First-principles data

We ran r²SCAN on TiZn₁₅ in P6̄m2, No. 187 and found that its 3d-projected electron count per Ti site in the occupied bands is 3.6, its DOS-weighted average of E − E_F over occupied Ti 3d states is -1.50 eV, its 3d-projected electron count per Zn site in the occupied bands is 10 and its DOS-weighted average of E − E_F over occupied Zn 3d states is -8.02 eV. We ran r²SCAN on Co₄InSn₆ in I4̄2m, No. 121 and found that its 3d-projected electron count per Co site in the occupied bands is 8.1, its DOS-weighted average of E − E_F over occupied Co 3d states is -1.75 eV, its 5s-projected electron count per In site in the occupied bands is 1.3, its DOS-weighted average of E − E_F over occupied In 5s states is -5.00 eV, its 5p-projected electron count per In site in the occupied bands is 1.8 and its DOS-weighted average of E − E_F over occupied In 5p states is -4.54 eV. When Co6AlGe in P4/mmm is calculated with r²SCAN, the 3d-projected electron count per Co site in the occupied bands is 7.8, the DOS-weighted average of E − E_F over occupied Co 3d states is -2.74 eV, the 3p-projected electron count per Al site in the occupied bands is 2.6, the DOS-weighted average of E − E_F over occupied Al 3p states is -4.36 eV, the 4s-projected electron count per Ge site in the occupied bands is 1.5 and the DOS-weighted average of E − E_F over occupied Ge 4s states is -10.14 eV. We ran r²SCAN on As₂BiS₃Y₆ in C2/m, No. 12 and found that its 4d-projected electron count per Y site in the occupied bands is 2.1, its 6s-projected electron count per Bi site in the occupied bands is 1.5, its DOS-weighted average of E − E_F over occupied Bi 6s states is -11.45 eV, its 6p-projected electron count per Bi site in the occupied bands is 3.8, its DOS-weighted average of E − E_F over occupied Bi 6p states is -2.74 eV and its 4s-projected electron count per As site in the occupied bands is 1.5. We ran r²SCAN on HfZrPd4In2 in P-6m2 and found that its 5d-projected electron count per Hf site in the occupied bands is 2.7, its DOS-weighted average of E − E_F over occupied Hf 5d states is -2.48 eV, its 4d-projected electron count per Zr site in the occupied bands is 2.8, its DOS-weighted average of E − E_F over occupied Zr 4d states is -2.26 eV, its 4d-projected electron count per Pd site in the occupied bands is 9.2 and its DOS-weighted average of E − E_F over occupied Pd 4d states is -3.54 eV. We ran r²SCAN on CuDyIn in P6̄2m, No. 189 and found that its 5p-projected electron count per In site in the occupied bands is 2.5 and its DOS-weighted average of E − E_F over occupied In 5p states is -2.49 eV. We ran r²SCAN on A15 trimolybdenum silicide and found that its 4d-projected electron count per Mo site in the occupied bands is 5.3, its DOS-weighted average of E − E_F over occupied Mo 4d states is -3.17 eV, its 3p-projected electron count per Si site in the occupied bands is 2.8 and its DOS-weighted average of E − E_F over occupied Si 3p states is -4.45 eV. When NaS₃U in P2₁/m, No. 11 is calculated with r2SCAN+rVV10, the 6d-projected electron count per U site in the occupied bands is 2.6, the 5f-projected electron count per U site in the occupied bands is 2.8, the U 5f-band center vs. VBM (occupied states) is -0.84 eV, the 3p-projected electron count per S site in the occupied bands is 4.5 and the S 3p-band center vs. VBM (occupied states) is -1.81 eV.